Simulation summary

When a neutral Ga vacancy in Mg5In2Ga [C2/m] (32-atom cell, from the pure elements) is calculated with PET-MAD-S 1.6 (machine-learned potential), the formation energy is 1.4 eV. When a neutral Co-on-Ni antisite defect (Co_Ni) in CoNi [P-3m1] (Ni-rich limit, 36-atom supercell) is calculated with SevenNet-0 (machine-learned potential), the formation energy is -0.1 eV. When a neutral Au-site vacancy (V_Au) (8-fold site) in Au3PtSc4 [Pmmm] (32-site supercell, all Δμ = 0 relative to the elemental phases) is calculated with PET-OMAD-S (machine-learned potential), the formation energy is 1.8 eV. We ran DFT-r2SCAN on a neutral Ru-site vacancy (V_Ru) in La4MgRu [F-43m] (Ru-rich regime) and found that its formation energy is 1.5 eV. We ran PET-OMat-S (machine-learned potential) on a neutral P-on-In antisite defect (P_In) (4-fold site) in Al2In2N3P [P3m1] (32-site supercell, all Δμ = 0 relative to the elemental phases) and found that its formation energy is -1.5 eV. We ran DFT-r2SCAN on a neutral Fe vacancy in BaFe2As2 [I4/mmm] (Fe-rich) and found that its formation energy is 0.8 eV. When a neutral Ta-site vacancy (V_Ta) in NiTa3 [Pm-3n] (Ni-rich limit, 32-atom supercell) is calculated with DFT-r2SCAN, the formation energy is 2.5 eV. When a neutral Zr vacancy (14-fold site) in Zr4O [R-3] (30-atom cell, Zr-rich) is calculated with DFT-PBEsol, the formation energy is 2.9 eV. We ran DFT-r2SCAN on a neutral Nb-site vacancy (V_Nb) in Nb3Sb [Pm-3n] (Nb-rich regime) and found that its formation energy is 2.5 eV. We ran PET-OMat-S (machine-learned potential) on a neutral Zr-site vacancy (V_Zr) in AgCuZr [P-6m2] (36-site supercell, all Δμ = 0 relative to the elemental phases) and found that its formation energy is 2.3 eV. We ran DFT-HSE06 on a neutral S-site vacancy (V_S) in Hf6NS [P-31c] (32-site supercell, all Δμ = 0 relative to the elemental phases) (remark: doubtful: it includes the strain energy of another functional's geometry) and found that its formation energy is 3.3 eV. When a neutral O vacancy in Fe2P2O7 [P-1] (site 1a at 0 0 0, O-rich) is calculated with r2SCAN+U, the formation energy is 4.2 eV. When a neutral Zr-on-Tl antisite defect (Zr_Tl) in CuSe3TlZr [Cmcm] (36-site supercell, all Δμ = 0 relative to the elemental phases) is calculated with DFT-r2SCAN, the formation energy is 0.2 eV. We ran DFT-HSE06 on a neutral Ga-on-Te antisite defect (Ga_Te) (next to 1 Au and 2 Ga) in AuGa5Te8 [P-42m] (28-site supercell, all Δμ = 0 relative to the elemental phases) (remark: doubtful: it includes the strain energy of another functional's geometry) and found that its formation energy is 1.7 eV. We ran PET-MAD-S 1.6 (machine-learned potential) on a neutral Ga-site vacancy (V_Ga) (site 5 of 5) in Ga7PdY2 [P4mm] (30-site supercell, all Δμ = 0 relative to the elemental phases) and found that its formation energy is 0.1 eV. We ran DFT-r2SCAN on a neutral N vacancy in MoN [Pm-3m] (24-atom cell, Mo-rich) and found that its formation energy is 1.8 eV. We ran DFT-PBEsol on a neutral Pd-on-Ni antisite defect (Pd_Ni) in Ni2Pd9Te [P4/mmm] (24-site supercell, all Δμ = 0 relative to the elemental phases) and found that its formation energy is -0.2 eV. When a neutral H interstitial (H_i) in GeSn [Cm] (Ge-rich limit, 36-atom supercell) is calculated with BEEF-vdW (remark: doubtful: it includes the strain energy of another functional's geometry), the formation energy is 1.2 eV. When a neutral As-on-Te antisite defect (As_Te) in AsTeY [P4/nmm] (48-site supercell, all Δμ = 0 relative to the elemental phases) is calculated with DFT-HSE06 (remark: doubtful: it includes the strain energy of another functional's geometry), the formation energy is 0.6 eV. We ran DFT-PBEsol on a neutral Sc-site vacancy (V_Sc) (10-fold site) in BiOSc2 [P4/nmm] (32-site supercell, all Δμ = 0 relative to the elemental phases) and found that its formation energy is 1.4 eV. We ran DFT-r2SCAN on a neutral F-site vacancy (V_F) in CuF6Pt [P-1] (2i, frac. coords. 0.42 0.7 0.87, μ_F at the F-rich limit) and found that its formation energy is 3.0 eV. We ran DFT-r2SCAN on a neutral La-site vacancy (V_La) in CuLa3O6 [P2/m] (Wyckoff position 2n (0.39, 0.5, 0.72), La-rich limit) and found that its formation energy is 11.6 eV. When a neutral Ta-site vacancy (V_Ta) in C3NTa6 [R3] (9b position, fractional coordinates (0.01, 0.67, 0.17), tantalum-rich conditions) is calculated with DFT-r2SCAN, the formation energy is 3.7 eV. When a neutral Sn-site vacancy (V_Sn) (5-fold site) in CdPb2S6Sn3 [P-1] (36-site supercell, all Δμ = 0 relative to the elemental phases) is calculated with rVV10 (remark: doubtful: it includes the strain energy of another functional's geometry), the formation energy is 1.3 eV. We ran DFT-HSE06 on a neutral Ge-site vacancy (V_Ge) (site 6 of 6) in Ge5Si2 [Imm2] (Ge-rich limit, 28-atom supercell) (remark: doubtful: it includes the strain energy of another functional's geometry) and found that its formation energy is 3.2 eV. When a neutral N vacancy (site 3 of 8) in InGa5Al2N8 [P3m1] (48-atom cell, from the pure elements) is calculated with DFT-r2SCAN, the formation energy is 4.3 eV. We ran DFT-PBEsol on a neutral Au-on-Ga antisite defect (Au_Ga) in AuGaSc [P-6m2] (36-site supercell, all Δμ = 0 relative to the elemental phases) (remark: doubtful) and found that its formation energy is 0.3 eV. We ran DFT-HSE06 on a neutral N-site vacancy (V_N) in Ga2NTa4 [Pbam] (28-site supercell, all Δμ = 0 relative to the elemental phases) (remark: doubtful: it includes the strain energy of another functional's geometry) and found that its formation energy is 3.7 eV. We ran DFT-r2SCAN on a neutral W-site vacancy (V_W) in B19 IrW [Pmma] (W-rich regime) and found that its formation energy is 3.3 eV. We ran DFT-r2SCAN on a neutral Rh-site vacancy (V_Rh) in Rh4Sn13Sr3 [Pm-3n] (Rh-rich regime) and found that its formation energy is 2.3 eV. When a neutral native Te interstitial (Te_i) in PbSr3Te4 [Pmmm] (32-site supercell, all Δμ = 0 relative to the elemental phases) is calculated with r2SCAN+rVV10 (remark: doubtful: it includes the strain energy of another functional's geometry), the formation energy is 2.1 eV. When a neutral native Cd interstitial (Cd_i) in AsCdHK2 [P2_1/m] (30-site supercell, all Δμ = 0 relative to the elemental phases) is calculated with BLYP+D3 (remark: doubtful: it includes the strain energy of another functional's geometry), the formation energy is 1.2 eV.